DFT results

r²SCAN predicts that orthorhombic Ba1 O10 Si2 Sr5 [Fmm2] (-2.4% biaxial strain in the (001) plane) (remark: without LO-TO splitting) has a highest optical phonon frequency at Γ of 952 cm-1.
r²SCAN gives cubic Al1 Co4 Nb1 [F-43m] (-1.5% uniaxial strain along [001]) (remark: without LO-TO splitting) a highest optical phonon frequency at Γ of 403 cm-1.